Mn2Se3S (Pm, No. 6)
functional: r2SCAN+rVV10
isochoric heat capacity (50 K): 36.6 J/(mol K)
isochoric heat capacity (100 K): 87.0 J/(mol K)
isochoric heat capacity (200 K): 127.2 J/(mol K)
isochoric heat capacity (298 K): 138.6 J/(mol K)
isochoric heat capacity (600 K): 147.0 J/(mol K)
isochoric heat capacity (1000 K): 148.8 J/(mol K)

Al3CuLa (I4mm, No. 107)
functional: r2SCAN
isochoric heat capacity (50 K): 26.5 J/(mol K)
isochoric heat capacity (100 K): 67.0 J/(mol K)
isochoric heat capacity (200 K): 103.0 J/(mol K)
isochoric heat capacity (298 K): 114.0 J/(mol K)
isochoric heat capacity (600 K): 122.0 J/(mol K)
isochoric heat capacity (1000 K): 123.5 J/(mol K)

PbBaGeO4 (P212121, No. 19)
functional: r2SCAN
isochoric heat capacity (50 K): 43.4 J/(mol K)
isochoric heat capacity (100 K): 81.9 J/(mol K)
isochoric heat capacity (200 K): 121.8 J/(mol K)
isochoric heat capacity (298 K): 142.1 J/(mol K)
isochoric heat capacity (600 K): 163.8 J/(mol K)
isochoric heat capacity (1000 K): 170.8 J/(mol K)

AsF5 (P63/mmc, No. 194)
functional: r2SCAN+rVV10
isochoric heat capacity (50 K): 44.4 J/(mol K)
isochoric heat capacity (100 K): 64.8 J/(mol K)
isochoric heat capacity (200 K): 94.2 J/(mol K)
isochoric heat capacity (298 K): 113.4 J/(mol K)
isochoric heat capacity (600 K): 137.4 J/(mol K)
isochoric heat capacity (1000 K): 144.6 J/(mol K)

SnGa2MgN4 (I-42m, No. 121)
functional: r2SCAN
isochoric heat capacity (50 K): 16.8 J/(mol K)
isochoric heat capacity (100 K): 52.0 J/(mol K)
isochoric heat capacity (200 K): 107.2 J/(mol K)
isochoric heat capacity (298 K): 143.2 J/(mol K)
isochoric heat capacity (600 K): 181.6 J/(mol K)
isochoric heat capacity (1000 K): 192.8 J/(mol K)

Cr2MnSe2S2 (F-43m, No. 216)
functional: r2SCAN
isochoric heat capacity (50 K): 32.9 J/(mol K)
isochoric heat capacity (100 K): 89.6 J/(mol K)
isochoric heat capacity (200 K): 142.8 J/(mol K)
isochoric heat capacity (298 K): 158.9 J/(mol K)
isochoric heat capacity (600 K): 170.8 J/(mol K)
isochoric heat capacity (1000 K): 172.9 J/(mol K)

SnIn2ZnP4 (I-42m, No. 121)
functional: r2SCAN
isochoric heat capacity (50 K): 53.6 J/(mol K)
isochoric heat capacity (100 K): 104.0 J/(mol K)
isochoric heat capacity (200 K): 160.0 J/(mol K)
isochoric heat capacity (298 K): 179.2 J/(mol K)
isochoric heat capacity (600 K): 194.4 J/(mol K)
isochoric heat capacity (1000 K): 197.6 J/(mol K)

Mn3Ni2O8 (C2/m, No. 12)
functional: r2SCAN+U
isochoric heat capacity (50 K): 17 J/(mol K)
isochoric heat capacity (100 K): 66 J/(mol K)
isochoric heat capacity (200 K): 168 J/(mol K)
isochoric heat capacity (298 K): 230 J/(mol K)
isochoric heat capacity (600 K): 295 J/(mol K)
isochoric heat capacity (1000 K): 313 J/(mol K)

BaSi2B2O8 (Pnma)
functional: r2SCAN
isochoric heat capacity (50 K): 26 J/(mol K)
isochoric heat capacity (100 K): 66 J/(mol K)
isochoric heat capacity (200 K): 135 J/(mol K)
isochoric heat capacity (298 K): 187 J/(mol K)
isochoric heat capacity (600 K): 269 J/(mol K)
isochoric heat capacity (1000 K): 302 J/(mol K)

ZnIrAsO6 (P-31c)
functional: r2SCAN
isochoric heat capacity (50 K): 23.4 J/(mol K)
isochoric heat capacity (100 K): 62.1 J/(mol K)
isochoric heat capacity (200 K): 126.0 J/(mol K)
isochoric heat capacity (298 K): 164.7 J/(mol K)
isochoric heat capacity (600 K): 206.1 J/(mol K)
isochoric heat capacity (1000 K): 217.8 J/(mol K)

MnPO3F·2H2O (P-1, No. 2)
functional: r2SCAN+U+rVV10
isochoric heat capacity (50 K): 30 J/(mol K)
isochoric heat capacity (100 K): 76 J/(mol K)
isochoric heat capacity (200 K): 137 J/(mol K)
isochoric heat capacity (298 K): 174 J/(mol K)
isochoric heat capacity (600 K): 227 J/(mol K)
isochoric heat capacity (1000 K): 254 J/(mol K)

Sc8Te (P-62m, No. 189)
functional: r2SCAN
isochoric heat capacity (50 K): 58.5 J/(mol K)
isochoric heat capacity (100 K): 142.2 J/(mol K)
isochoric heat capacity (200 K): 198.0 J/(mol K)
isochoric heat capacity (298 K): 211.5 J/(mol K)
isochoric heat capacity (600 K): 221.4 J/(mol K)
isochoric heat capacity (1000 K): 223.2 J/(mol K)